calcium palladium silicide CaPd2Si2 in I4/mmm | r²SCAN | phonon-limited resistivity at 300 K along the best direction in r2SCAN: 15.09 μΩ cm | ratio of the highest to the lowest resistivity by direction in r2SCAN: 1.35 | phonon-limited resistivity at 77 K by Ziman's formula in r2SCAN: 2.82 μΩ cm | rise of the phonon-limited resistivity with temperature at 300 K in r2SCAN: 0.373 % per K | Drude lifetime of the electrons at 300 K in r2SCAN: 9.4 fs | plasma energy in r2SCAN: 5.33 eV
lithium nickel silicide Li3Ni2Si2 in R-3m | r²SCAN | phonon-limited resistivity at 300 K along the best direction in r2SCAN: 7.09 μΩ cm | ratio of the highest to the lowest resistivity by direction in r2SCAN: 2.18 | phonon-limited resistivity at 77 K by Ziman's formula in r2SCAN: 0.98 μΩ cm | rise of the phonon-limited resistivity with temperature at 300 K in r2SCAN: 0.40 % per K | Drude lifetime of the electrons at 300 K in r2SCAN: 17.3 fs | plasma energy in r2SCAN: 5.71 eV
strontium palladium phosphide SrPd2P2 in I4/mmm | r²SCAN | phonon-limited resistivity at 300 K along the best direction in r2SCAN: 13.86 μΩ cm | ratio of the highest to the lowest resistivity by direction in r2SCAN: 2.62 | phonon-limited resistivity at 77 K by Ziman's formula: 4.45 μΩ cm | rise of the phonon-limited resistivity with temperature at 300 K in r2SCAN: 0.36 % per K | Drude lifetime of the electrons at 300 K in r2SCAN: 8.4 fs | plasma energy in r2SCAN: 4.96 eV
ThGaAl in P-6m2 | r²SCAN | phonon-limited resistivity at 300 K along the best direction in r2SCAN: 28.17 μΩ cm | ratio of the highest to the lowest resistivity by direction in r2SCAN: 1.27 | phonon-limited resistivity at 77 K by Ziman's formula in r2SCAN: 5.02 μΩ cm | rise of the phonon-limited resistivity with temperature at 300 K in r2SCAN: 0.37 % per K | Drude lifetime of the electrons at 300 K: 40.3 fs | plasma energy in r2SCAN: 2.00 eV